Calculated properties

HP-KB$_{3}$O$_{5}$, mobile holes (h⁺)
functional: HSE06 + SOC
remark: The holes are so heavy that they may hop rather than move in bands, which the calculation assumes
thermopower at 600 K for a doping level of 1e+18 cm⁻³: 755 μV K⁻¹
thermopower at 600 K for a doping level of 1e+19 cm⁻³: 557 μV K⁻¹
thermopower at 600 K for a doping level of 1e+20 cm⁻³: 358 μV K⁻¹
thermopower at 600 K for a doping level of 1e+21 cm⁻³: 158 μV K⁻¹

α-BaZr(PO$_{4}$)$_{2}$ (C2/m), mobile holes (h⁺)
functional: r2SCAN + SOC
thermopower at 600 K for a doping level of 1e+18 cm⁻³: 791 μV K⁻¹
thermopower at 600 K for a doping level of 1e+19 cm⁻³: 592 μV K⁻¹
thermopower at 600 K for a doping level of 1e+20 cm⁻³: 394 μV K⁻¹
thermopower at 600 K for a doping level of 1e+21 cm⁻³: 199 μV K⁻¹

scheelite-type SmVO$_{4}$, mobile holes (h⁺)
functional: r2SCAN + SOC
thermopower at 600 K for a doping level of 1e+18 cm⁻³: 820 μV K⁻¹
thermopower at 600 K for a doping level of 1e+19 cm⁻³: 622 μV K⁻¹
thermopower at 600 K for a doping level of 1e+20 cm⁻³: 424 μV K⁻¹
thermopower at 600 K for a doping level of 1e+21 cm⁻³: 229 μV K⁻¹

BaAgInF$_{6}$ (P312), n-type carriers
functional: HSE06 + SOC
thermopower at 600 K for a doping level of 1e+18 cm⁻³: -514 μV K⁻¹
thermopower at 600 K for a doping level of 1e+19 cm⁻³: -317 μV K⁻¹
thermopower at 600 K for a doping level of 1e+20 cm⁻³: -139 μV K⁻¹